DFT results

monoclinic Al1 N3 Sc2 (C2/m); GGA-PBEsol; volume of the unit cell (Z = 4) 248.0 Å³
tetragonal As4 Be1 Ge2 Mg1 (I-42m); optPBE-vdW; unit cell volume 369.4 Å³; number of formula units Z 2